{"formula": "Mg3Hg3S4Te2", "sg": "P3m1", "xc": "DFT (PBEsol)", "remark": "without LO-TO splitting", "ω_max(Γ) [cm^-1]": 362}
{"formula": "La3Mn2N6 (lanthanum manganese nitride)", "sg": "I4/mmm", "xc": "DFT (r2SCAN)", "modulus of rigidity (G) [GPa]": 77.7, "elastic modulus (E) [GPa]": 201, "lateral contraction ratio ν": 0.29, "ρ [g/cm3]": 6.75, "bulk modulus (K) [GPa]": 160, "universal anisotropy factor A_U": 0.60}
{"formula": "CaCrO(AsO4)", "sg": "P212121", "xc": "r²SCAN+U", "electron DOS mass m_de [m₀]": 2.7, "effective DOS N_c (T = 300 K) [per cm³]": 1.1e+20, "separation between the lowest conduction band and the next one of the same spin [eV]": 0.20, "m*_DOS,h [m₀]": 22, "N_v at 300 K [per cm³]": 2.6e+21, "spacing between the uppermost valence band and the next one of like spin [eV]": 0.00}
{"formula": "Na2PtTeO6", "sg": "P-31c", "case": "at 600 K", "xc": "DFT (r2SCAN)", "phononic part of the thermal conductivity [W/(m K)]": 4.1, "k_L (no isotope scattering) [W/(m K)]": 4.1, "lattice thermal conductivity at a grain size of 100 nm [W/(m K)]": 3.4, "lattice thermal diffusivity α_L [mm²/s]": 1.3, "C_V/V [MJ/(m³ K)]": 3.05, "heat-capacity-weighted phonon–phonon linewidth in per cent of frequency": 2.7}
{"formula": "Mo2SiP", "sg": "P4mm", "xc": "r²SCAN+D3(BJ)-ATM", "product of resistivity and electron mean free path in the ab plane [10⁻¹⁶ Ω m²]": 12.88, "bulk resistivity × MFP, c direction [10⁻¹⁶ Ω m²]": 13.87}
{"formula": "MnGaSe3 (manganese gallium selenide)", "sg": "Pnma", "xc": "DFT (r2SCAN)", "Mn 3d contribution to N(E_F) in states per eV per Mn atom": 0.30, "Ga 4s contribution to N(E_F) in states per eV per Ga atom": 0.005, "Ga 4p contribution to N(E_F) in states per eV per Ga atom": 0.039, "Se 4p contribution to N(E_F) in states per eV per Se atom": 0.29}
{"formula": "Ba2Sr3Sb4", "sg": "P21/c", "xc": "r²SCAN+rVV10", "computed bandgap [eV]": 0.51}
{"formula": "wurtzite-stannite Cu2CdGeS4", "case": "point defect Cd(Cu), defect formation energy minimized over growth conditions", "xc": "r²SCAN with HSE06 band edges", "remark": "further charges may be stable", "formation energy with the Fermi level at midgap [eV]": 0.60}
{"formula": "Cu2HfS2Se", "sg": "P-1", "case": "As substituting for Se, 1 in 4", "xc": "hybrid DFT (HSE06)", "computed largest gap near E_F [eV]": 0.785, "computed HOMO-LUMO gap [eV]": 0.000}
{"formula": "ordered NbGe0.5Sn0.5", "sg": "R-3m", "case": "keeping the Pb2GeSn lattice", "xc": "hybrid DFT (HSE06)", "computed bandgap [eV]": 0.00}
{"formula": "LiTlY2S4 (lithium thallium yttrium sulfide)", "sg": "Cmcm", "xc": "DFT (r2SCAN)", "convex hull distance ΔE_hull [meV per atom]": 26, "cohesive energy E_c [eV atom⁻¹]": 4.87, "ρ [g/cm3]": 4.56, "formation enthalpy with spin-orbit coupling [eV atom⁻¹]": -1.881}
{"formula": "Sr3Co2RuO9 (strontium cobalt ruthenium oxide)", "sg": "P1", "xc": "r²SCAN+U", "elastic stiffness C24 [GPa]": -28.1, "elastic stiffness C25 [GPa]": -0.5, "elastic stiffness C26 [GPa]": -2.2, "elastic stiffness C34 [GPa]": -13.3, "elastic stiffness C35 [GPa]": -4.0, "elastic stiffness C36 [GPa]": -0.6}
{"formula": "4H-SiC", "sg": "P63mc", "case": "Ge on Si's site next to interstitial O", "xc": "hybrid DFT (HSE06)", "remark": "shallow levels aren't counted", "highest stable charge state q_max [e]": 1, "lowest stable charge state [e]": -2}
{"formula": "YScF6 (yttrium scandium fluoride)", "sg": "Fm-3m", "xc": "DFT (r2SCAN)", "constant-volume specific heat capacity at 298 K [J/(g K)]": 0.690}
{"formula": "Na3TcO4 (sodium technetium oxide)", "sg": "P2/c", "xc": "DFT (r2SCAN)", "convex hull distance ΔE_hull [meV per atom]": 0.0, "cohesive energy E_c [eV atom⁻¹]": 4.39, "ρ [g/cm3]": 4.13}
{"formula": "VCrSi4 (vanadium chromium silicide)", "sg": "P2", "xc": "DFT (r2SCAN)", "logarithmic volume derivative of the magnetic moment": 2.22, "bulk modulus (K) [GPa]": 194}
{"formula": "ordered MgSe0.75S0.25", "sg": "P63/mmc", "xc": "hybrid DFT (HSE06)", "HSE06 minimum same-k energy spacing from the lowest conduction band to the next near the conduction band minimum (up to 5 eV) [eV]": 0.02, "HSE06 limited electron DOS mass [m₀]": 0.42}
{"formula": "SnSeTe", "sg": "P3m1", "xc": "rVV10", "lowest optical-branch frequency at the BZ center (negative for an imaginary mode) [cm^-1]": 96.80}
{"formula": "PrNd2Pm3N6", "sg": "C2/m", "xc": "DFT (r2SCAN)", "remark": "4f levels left out", "computed bandgap [eV]": 0.13}
{"formula": "KLiSnAs2 (potassium lithium tin arsenide)", "sg": "C2/m", "xc": "r²SCAN + spin-orbit coupling", "hole-band spin splitting [meV]": 0.00, "valence-band spin-splitting coefficient α [eV Å]": 0.00, "conduction-band spin splitting Δ_c [meV]": 0.00, "conduction-band spin-splitting coefficient α [eV Å]": 0.00}
{"formula": "Cu2MgO4 (copper magnesium oxide)", "sg": "Fd-3m", "xc": "DFT (r2SCAN)", "computed E_g^dir [eV]": 1.42}
{"formula": "Ca4O(PO4)2", "sg": "P21", "case": "(100) slab, terminated by Ca over CaO, 2 O and O, from the bulk band edges", "xc": "DFT (r2SCAN)", "surface electron affinity χ [eV]": -0.08}
{"formula": "La3AuO (lanthanum gold oxide)", "sg": "Pnma", "xc": "r²SCAN+rVV10", "La 5d contribution to N(E_F) in states per eV per La atom": 0.74, "La 4f contribution to N(E_F) in states per eV per La atom": 0.078, "Au 5d contribution to N(E_F) in states per eV per Au atom": 0.081, "O 2p contribution to N(E_F) in states per eV per O atom": 0.025}
{"formula": "intermetallic Sc3PdGa5", "sg": "P-62m", "xc": "DFT (r2SCAN)", "mean imaginary part of the interband dielectric function from 800 to 2500 nm": 27}
{"formula": "Ba6AsPo2I3", "sg": "C2/m", "xc": "r²SCAN+rVV10", "Fermi-level density of states [per eV per atom]": 0.40}
{"formula": "CaCuF6 (calcium copper fluoride)", "sg": "R-3", "xc": "SevenNet-0 (machine-learned potential)", "remark": "without LO-TO splitting", "ω_max(Γ) [cm^-1]": 474}
{"formula": "intermetallic V6MnFe5", "sg": "Immm", "xc": "r²SCAN + spin-orbit coupling", "E_MAE [meV per magnetic atom]": 0.0005, "total spin magnetisation (μ₀M_spin) [T]": 0.31}
{"formula": "tetragonal SrCu2O2(100) on an orthorhombic YFeO3(110) substrate", "xc": "r²SCAN+rVV10", "W_sep [J/m^2]": 1.46, "shortest distance across the interface [Å]": 1.85, "potential step due to the interface dipole [eV]": -1.25}
{"formula": "CrVAsO6", "sg": "P42nm", "case": "at 600 K", "xc": "r²SCAN+U", "cubic anharmonicity of the forces at classical thermal amplitudes as a percentage of the harmonic term": 17, "four-phonon percentage of the total scattering rate of heat-carrying phonons": 6, "percent of lattice heat conduction due to interband phonon tunneling": 8}
{"formula": "glassy Zr0.1667Si0.1667O0.6667", "case": "point defect Hf(Zr)", "xc": "hybrid DFT (HSE06)", "remark": "this method failed its lab check; a learned potential made the glass; the carrier often lies away from the defect", "σ[ε(0/-1)] over sites, level referenced to the VBM [eV]": 0.13}
{"formula": "LiInAs", "sg": "P-3m1", "xc": "DFT (r2SCAN)", "In quadrupolar coupling constant C_Q (absolute value) [MHz]": 207, "max. NQR freq. (In) [MHz]": 34.5, "principal EFG component V_zz at the As site [×10²¹ V/m²]": -6.09, "As-site field-gradient asymmetry parameter": 0.00, "As quadrupolar coupling constant C_Q (absolute value) [MHz]": 45.8, "max. NQR freq. (As) [MHz]": 22.9}
{"formula": "ordered KBr0.8I0.2", "sg": "C2/m", "xc": "PET-MAD-S 1.6 (machine-learned potential)", "K_0 [GPa]": 14}